Simulation summary

- GeLuOs (space group I4/mmm): r2SCAN unit-cell volume (Z = 4) 227.4 Å³, volume per atom 18.95 Å³
- Zr6Ru7Ga16 (space group Fm-3m): r2SCAN unit-cell volume 1872 Å³, number of formula units Z 4
- Ge₃Mg₂O₈ (space group P6₃mc): HSE06 unit-cell volume (26 atoms) 266.2 Å³
- CdCu₂GeS₃Se (space group Cm): SevenNet-0 (machine-learned potential) unit-cell volume 337.9 Å³, number of atoms in the cell 16